HSE predicts that Ca4PbO5 (space group I4/m) has a volume of the conventional unit cell (20 atoms) of 293.0 Å³ and a volume per atom of 14.65 Å³.
r²SCAN gives Hf<sub>6</sub>InN (space group #148) a unit-cell volume (hexagonal axes) of 471.4 Å³ and a number of atoms in the cell of 24.
MACE-MPA-0 (machine-learned potential) predicts that Ba3Hg2Cd2As4 (space group P-3m1) has a unit cell volume of 331.6 Å³, a number of atoms in the cell of 11 and a volume per atom of 30.14 Å³.
r²SCAN gives STi<sub>2</sub> (space group #58) a unit cell volume (Z = 12) of 525.6 Å³.
r²SCAN-L predicts that ordered Mg<sub>0.25</sub>Zn<sub>0.75</sub>Se (space group #215) has a unit cell volume of 189.2 Å³, a number of atoms in the cell of 8 and a volume per atom of 23.65 Å³.
LDA predicts that Cs<sub>2</sub>NaBiCl<sub>6</sub> (cesium sodium bismuth chloride) (space group #225) has a cell volume V (Z = 4) of 1170 Å³ and a volume per atom of 29.26 Å³.
GGA-PBEsol predicts that Ge<sub>2</sub>Ru (space group #123) has a cell volume of 47.75 Å³, a number of atoms in the cell of 3 and a volume per atom of 15.92 Å³.
PET-OMAD-S (machine-learned potential) predicts that AlGaN<sub>4</sub>Sc<sub>2</sub> (space group #123) has a cell volume of 81.38 Å³ and a number of formula units Z of 1.
r²SCAN gives Y3Mg3Au2Al (space group P-62m) a conventional cell volume (Z = 1) of 207.3 Å³.
LDA gives AlB<sub>2</sub>GaSb<sub>4</sub> (space group #25) a unit cell volume (8 atoms) of 179.7 Å³.
r²SCAN+rVV10 gives SbTi<sub>6</sub>Zn (space group #200) a unit-cell volume of 134.6 Å³, a number of formula units Z of 1 and a volume per atom of 16.82 Å³.
r²SCAN gives Fe<sub>4</sub>Ni<sub>15</sub>Rh (space group #123) a volume of the unit cell (Z = 1) of 219.8 Å³.